crystal  space group  theory  unit cell volume (20 atoms) [Å³]
Ag1 Cl3 Cs1  I4/mmm  r2SCAN+rVV10  536.8